{"formula": "MnCo2Zn3 intermetallic", "sg": "Cmmm, No. 65", "xc": "PBEsol", "longest distance from Co to its first shell of neighbours [Å]": 2.576}